Ni$_{3}$SrAs (space group P4/nmm) / DFT (PBE) / largest on-site spin moment 0.000 Bohr magnetons
Cd$_{3}$RhLi$_{3}$Ge (space group Pmm2) / r2SCAN meta-GGA / calculated density 6.70 g cm⁻³ / atomization energy per atom 2.47 eV per atom / density of states at the Fermi level 0.31 per eV per atom
Ru$_{3}$ZrC (space group Pm$\bar{3}$m) / r2SCAN meta-GGA / phonon-limited resistivity at room temperature along the most conductive direction (r2SCAN) 11.53 micro-ohm cm / r2SCAN electrical resistivity anisotropy ratio (max/min) 1 / phonon-limited resistivity at 77 K from the Ziman formula (r2SCAN) 1.35 micro-ohm cm / phonon-limited temperature coefficient of resistivity α (r2SCAN, 300 K) 0.38 % per K / Drude relaxation time at room temperature (r2SCAN) 24.2 fs / intraband plasma energy at the r2SCAN level 4.18 eV
antifluorite rubidium oxide (space group Fm$\bar{3}$m) / G₀W₀@r²SCAN / lowest direct r2SCAN+G0W0 bandgap 3.77 eV / G₀W₀/r²SCAN gap difference E$_{g}$(direct) − E$_{g}$(fundamental) 0.68 eV
AlScBi$_{2}$O$_{6}$ (space group P4/mmm) / DFT (PBE) / CBM effective mass 0.17 m_e
ScBi$_{2}$O$_{4}$Br (space group P4/mmm) / r2SCAN meta-GGA / net spin moment 0.00 Bohr magnetons per atom
InScS$_{2}$ (space group R$\bar{3}$m) / r2SCAN meta-GGA / ΔE$_{f}$ -1.50 eV per atom
titanium (space group P6/mmm), shear strain of +0.75% between the [11$\bar{2}$0] and [0001] directions / EAM (force field) / E(ε) − E(0) 0.048 meV atom⁻¹ / σ$_{shear}$ 0.113 GPa